First-principles data

- HfTe4 [P4/nbm, #125]: r2SCAN+rVV10 total magnetic moment 0.00 μB per formula unit
- Ni2Fe2Co3 [Cm]: hybrid DFT (HSE06) (remark: another spin order may be lower) magnetic moment per formula unit 13.16 μB
- Mn2NiAg [P4/mmm, #123]: DFT-PBE (remark: another spin order may be lower) magnetic moment 8.46 μB/formula unit
- LiMn(SO4)(OH) [P21/c]: r2SCAN+U total magnetic moment 0.00 μB/formula unit
- TiVSn2O8 [Immm, #71]: PBEsol+U (remark: another spin order may be lower) total magnetic moment per formula unit 1.00 μB
- Ti3Au4 [I4/mmm]: HSEsol total magnetic moment 0.64 μB/formula unit
- HfCo2 [Fd-3m, #227]: DFT (LDA) total spin moment 0.00 μB/formula unit
- SmNi2Si2 [I4/mmm]: DFT (r2SCAN) (remark: 4f moments left out) total spin moment per formula unit 0.00 μB